Compound, Symmetry, Functional, Result
Ta3Sb, No. 221, BEEF-vdW, volume of the unit cell (4 atoms) 75.03 Å³; volume per atom 18.76 Å³
AgAlHf2O6, P4/mmm, PBE, volume of the unit cell 133.2 Å³; number of formula units Z 1; volume per atom 13.32 Å³
Hg3Cd3Mg4S2Se8, No. 6, PBEsol, volume of the unit cell 537.3 Å³; number of formula units Z 1
AsGaSe2Te, R3m, r²SCAN+rVV10, "volume of the unit cell (hexagonal axes, Z = 3) 366.6 Å³"
HfSiO4, I41/amd, LDA, volume of the unit cell 252.0 Å³; number of atoms in the cell 24; volume per atom 10.50 Å³
Mo2WN3, No. 187, PET-OMat-S (machine-learned potential), volume of the unit cell (12 atoms) 121.2 Å³; volume per atom 10.10 Å³
HfZnN2, No. 122, AM05, volume of the unit cell 212.2 Å³; number of formula units Z 4; volume per atom 13.26 Å³
W2Ta3C5, R-3m, PBEsol, "volume of the unit cell (hexagonal axes, Z = 3) 320.5 Å³; volume per atom 10.68 Å³"